Computed values

When H in an interstitial position in BaZn₂O₃ in Immm (at the allowed chemical potentials that minimize its formation energy) is calculated with r²SCAN with HSE06 band edges, the formation energy with Fermi level at valence band top (charge +1) is -0.87 eV and the formation energy with Fermi level at valence band top (charge -1) is 4.82 eV.
We ran r²SCAN and r²SCAN+rVV10 on InPSe2S2 in C2 and found that its highest polar longitudinal frequency is 563 cm-1.
We ran r²SCAN+rVV10 on LiBaSbCl₆ in P312 and found that its energy above hull is 68 meV/atom, its cohesive energy is 3.52 eV/atom, its density is 3.07 g/cm³ and its formation energy with spin-orbit coupling is -1.898 eV/atom.
We ran phonons at Γ and the response to a field (r²SCAN) on columbite-type MgV₂O₆ and found that its static permittivity, as AMSET was given it is 22.3 and its polar phonon's effective energy is 76 meV.
When CsK₂In₃Br₆ in C2/m is calculated with r²SCAN+rVV10, the electrons per atom (filled shells, In 5p) is 0.9, the electrons per atom (filled shells, Br 4p) is 5.5 and the band centre from the valence band top (filled shells, Br 4p) is -2.10 eV.
When NaMnI₃ in P2₁/m is calculated with r²SCAN+U+rVV10, the magnetic moment is 0.00 μB/atom.
When K(110)/Al-terminated Ti₂AlN(0001) (211 MAX type) is calculated with r²SCAN+rVV10, the work of separation is 0.74 J/m², the work of adhesion (at most twice the metal's surface energy) is 0.26 J/m², the contact angle is 0 degrees and the spacing is 3.12 Å.
When F on O's site in LiNbO2 in P63/mmc is calculated with r²SCAN with HSE06 band edges (remark: further charges may be stable), the transition level above valence band (0/-1) is 1.50 eV.
When Ba₂FeSe₃ in Pnma is calculated with r²SCAN+rVV10, the theoretical least direct gap is 0.73 eV.
When Hf₂Te₃ in P2₁/m is calculated with r²SCAN+rVV10, the states at Fermi level with spin-orbit coupling is 0.20 per eV per atom.
We ran r²SCAN on Zn₃SnTe₄ in I4̄2m (remark: without LO-TO splitting) and found that its highest zone-center phonon is 178 cm-1.
We ran r²SCAN on CaNb₃S₆ in P6₃22 and found that its shear modulus is 42.8 GPa, its Young's modulus is 106 GPa, its Poisson ratio is 0.24, its density is 4.04 g/cm³, its hydrostatic bulk modulus is 64.3 GPa and its universal anisotropy index is 0.85.
We ran r²SCAN+rVV10 on C₁₀H₉CdNO₈ in P1̄ and found that its effective density of valence states at 300 K is 2.1e+21 per cm³ and its distance to the next valence band is 0.00 eV.
When Se on the As site in As₂SeS₂ in P2₁/c (crystallographic site 4e at (0.05, 0.13, 0.28), synthesis conditions most favoring the defect) is calculated with r²SCAN+rVV10 with HSE06 band edges, the formation energy with Fermi level at valence band top (charge +1) is 0.05 eV, the formation energy with Fermi level at valence band top (charge 0) is 1.06 eV and the formation energy with Fermi level at valence band top (charge -1) is 2.15 eV.
When Li3AlGeO5 in Pna21 is calculated with r²SCAN, the static dielectric constant is 6.1.
When MgGeTeO₆ in P312 is calculated with r²SCAN, the electron self-trapping energy is 0.20 eV, the depth of the self-trapped electron's level is 1.70 eV and the self-trapping energy of an electron on a metal or metalloid is 0.20 eV.